Within optPBE-vdW, AlB2-type CaSi2 is found to have a unit cell volume of 62.41 Å³ and a number of atoms in the cell of 3.
ordered TiS1.5Se0.5 (space group P3m1) was studied in PBE+D3(BJ), where its unit cell volume (6 atoms) equals 111.6 Å³.